HSE run on BLiO₂ (space group Pmc2₁, orthorhombic) finished: E_form = -2.41 eV/atom; vs expt.: BLiO2 (P21/c): formation enthalpy = -246.7 kcal/mol (298 K)
r²SCAN+U run on CrLiO₄Sn (space group Imma, orthorhombic) finished: density = 5.10 g/cm^3, signed distance to the hull of all other phases (positive above) = 32 meV atom⁻¹
r²SCAN+rVV10 run on Bi₅Gd₃Ti (space group P6₃/mcm, hexagonal) (remark: the magnetic order is undecided) finished: net spin moment = 0.79 μB per atom
HSE run on BiIO (space group I4/mmm, tetragonal) finished: calculated smallest direct gap = 2.76 eV; vs expt.: BiIO (P4/nmm): smallest direct gap = 1.94 eV (298 K, optical absorption)